Computed values

When amorphous Si87K13 oxide is calculated with r²SCAN+rVV10 (remark: a learned potential made the glass), the average Born effective charge of K is 1.17 e, the average Born effective charge of O is -1.59 e and the average Born effective charge of Si is 3.13 e.
We ran r²SCAN+rVV10 on amorphous Al88Si12 oxynitride with 16% N (remark: a learned potential made the glass) and found that its average Born effective charge of Al is 2.72 e, its average Born effective charge of N is -2.16 e, its average Born effective charge of O is -1.87 e and its average Born effective charge of Si is 3.16 e.
We ran r²SCAN+rVV10 on amorphous Ge26As15Se59 (remark: a learned potential made the glass) and found that its average Born effective charge of As is 1.04 e, its average Born effective charge of Ge is 2.34 e and its average Born effective charge of Se is -1.29 e.
When Al0.58Si0.35Ba0.07O1.64 glass is calculated with r²SCAN+rVV10 (remark: a learned potential made the glass), the average Born effective charge of Al is 2.71 e, the average Born effective charge of Ba is 2.64 e, the average Born effective charge of O is -1.75 e and the average Born effective charge of Si is 3.14 e.
We ran r²SCAN+rVV10 on Ti0.46Ge0.33Ta0.21O2.105 glass (remark: a learned potential made the glass) and found that its average Born effective charge of Ge is 3.97 e, its average Born effective charge of O is -2.27 e, its average Born effective charge of Ta is 5.84 e and its average Born effective charge of Ti is 4.85 e.
When amorphous In39Ga35Zn26 oxide is calculated with r²SCAN+rVV10 (remark: a learned potential made the glass), the average Born effective charge of Ga is 2.93 e, the average Born effective charge of In is 3.24 e, the average Born effective charge of O is -2.08 e and the average Born effective charge of Zn is 2.14 e.
When LaAlOxNy glass (La:Al = 61:39, O:N = 95:5) is calculated with r²SCAN+rVV10 (remark: a learned potential made the glass), the average Born effective charge of Al is 2.60 e, the average Born effective charge of La is 4.02 e, the average Born effective charge of N is -2.60 e and the average Born effective charge of O is -2.35 e.
When Si0.68Al0.21Y0.11O1.84 glass is calculated with r²SCAN+rVV10 (remark: a learned potential made the glass), the average Born effective charge of Al is 2.68 e, the average Born effective charge of O is -1.71 e, the average Born effective charge of Si is 3.23 e and the average Born effective charge of Y is 3.48 e.